Computed values

1. K₆Mn₃Br₁₄ (space group P3, trigonal): r2SCAN+U+rVV10 magnetic moment 0.57 μB/atom
2. Na₂CuV₂O₄F₆·2H₂O (space group P2₁/c, monoclinic): r2SCAN+U energy above the convex hull 0.0 meV per atom, D_calc 3.24 g/cm^3
3. PbCu₁₂Zn₆Ge₅S₂₄ (space group C2, monoclinic): r2SCANh calculated electronic band gap Eg with SOC included 1.03 eV, D_calc 4.57 g/cm^3, signed distance to the hull of all other phases (positive above) 18 meV per atom
4. Rb2TeSe4 (space group C2/m): r2SCAN+rVV10 C46 -5.4 GPa
5. LiYbPd₂Sn₄ (space group Amm2, orthorhombic): r2SCAN (ρλ)_max (worst transport axis) 18.5 ×10⁻¹⁶ Ω m²
6. MnRhAs (space group P6₃mc, hexagonal), (112̄0) surface, 8.1 Å thick film: r2SCAN work function 4.67 eV
7. K₂MoO₂F₄ (space group Cm, monoclinic), (111) surface: r2SCAN+rVV10 surface energy per unit area 0.31 J/m2
8. ZrSn2Se4 (space group C2/m): r2SCAN+rVV10 shear modulus of elasticity 10 GPa, Young's modulus E 25 GPa
9. YSc(BO₃)₂ (space group R3̄, rhombohedral), (101̄4) surface: r2SCAN (remark: about 0.9 eV more on a face of like energy) surface semilocal IP 7.15 eV, semilocal electron affinity χ = E_vac − EC 1.99 eV
10. YGaO₂S (space group P4mm, tetragonal): HSE06 calculated band gap 3.26 eV
11. LaMoO₄Br (space group Pc, monoclinic): r2SCAN effective electron mass in the c direction 2.0 m₀, b-axis electron effective mass 4.5 m₀
12. BaAuSn₂ (space group Cmcm, orthorhombic): r2SCAN C11 65.0 GPa, C12 37.3 GPa, C13 34.9 GPa, C22 90.2 GPa, C23 49.4 GPa, C33 84.3 GPa
13. Ti₄VFe (space group C2/m, monoclinic): r2SCAN plasma frequency 2.79 eV, vF,rms 2.40 ×10⁵ m/s, figure of merit ρ0λ 16.2 ×10⁻¹⁶ Ω m², lowest free-carrier plasma energy 2.21 eV, maximum plasma energy ħω_p 3.24 eV, ρ0λ along the best axis 11.9 ×10⁻¹⁶ Ω m²
14. Pm-3m Ni3Si(100) on Pmmn Ag3Sn(001): r2SCAN+rVV10 separation work 3.22 J/m2, minimum interfacial distance 2.45 Å, work function difference (Ni₃Si minus Ag₃Sn) 0.607 eV
15. Sr₂MgWN₄ (space group Pmmn, orthorhombic): r2SCAN (remark: elastically unstable) C11 189 GPa, C12 44.1 GPa, C13 45.8 GPa, C22 169 GPa, C23 76.3 GPa, C33 188 GPa
16. Y₃Pt₂Al₉ (space group Immm, orthorhombic): r2SCAN ħω_p (intraband, unscreened) 3.81 eV, minimum unscreened plasma energy over polarizations 2.67 eV, lowest-energy plasmon 15.18 eV, fraction of incident sunlight absorbed by an opaque specimen 44 %, luminous transmittance T_lum for a 10 nm thin film 20 %, energy width ΔE of the hyperbolic window 0.00 eV